Calculated properties

GFN1-xTB (tight binding) predicts that B2AsP (P-4m2) has a unit cell volume (12 atoms) of 150.1 Å³. r2SCAN gives SrCaNd2Co4 (No. 25) a unit cell volume of 192.8 Å³ and a number of atoms in the cell of 8. r2SCAN gives Al2GeGa5 (No. 156) a unit cell volume of 175.0 Å³, a number of formula units Z of 1 and a volume per atom of 21.87 Å³. SOGGA gives antiperovskite Co3InN a conventional cell volume of 53.99 Å³, a number of atoms in the cell of 5 and a volume per atom of 10.80 Å³. revPBE+D3(BJ) gives GaB6As5Sb2 (R3m) a cell volume (hexagonal axes, 42 atoms) of 661.0 Å³. r2SCAN predicts that La2YIn3 (No. 123) has a unit cell volume of 176.5 Å³ and a number of atoms in the cell of 6. vdW-DF-cx predicts that Au7Si (No. 225) has a unit cell volume (Z = 4) of 552.7 Å³. r2SCAN gives ScTaNb2Re2 (No. 44) a conventional cell volume of 215.3 Å³ and a number of atoms in the cell of 12. r2SCAN+rVV10 gives Rb2Pt3Te4 (No. 69) a volume of the conventional unit cell of 1115 Å³, a number of formula units Z of 4 and a volume per atom of 30.98 Å³. rev-vdW-DF2 predicts that Ba2SrSc (No. 99) has a unit-cell volume of 185.7 Å³ and a number of formula units Z of 1. MACE-MPA-0+D3(BJ) (machine-learned potential) predicts that GaSBr (No. 31) has a conventional cell volume of 159.2 Å³ and a number of formula units Z of 2. PBEsol gives TaNbC2 (No. 187) a unit cell volume of 51.59 Å³ and a number of formula units Z of 1.